First-principles data

AgAlSiTe4 (I-4) by r2SCAN+rVV10 => Δa/a_0 in percent at a ΔV/V_0 of 1% 0.38, percent change in lattice parameter c per 1% change in volume 0.24
B2S2O9 (C2) by r2SCAN+rVV10 => Δa/a_0 in percent at a ΔV/V_0 of 1% 0.04, axial strain ε_b (%) at a volume strain of 1% 0.19, percent change in lattice parameter c per 1% change in volume 0.75
BaBi2O6 (P-31m) by r2SCAN => Δa/a_0 in percent at a ΔV/V_0 of 1% 0.16, percent change in lattice parameter c per 1% change in volume 0.67
CoAl2Si2 (C2/m) by r2SCAN => Δa/a_0 in percent at a ΔV/V_0 of 1% 0.28, axial strain ε_b (%) at a volume strain of 1% 0.36, percent change in lattice parameter c per 1% change in volume 0.34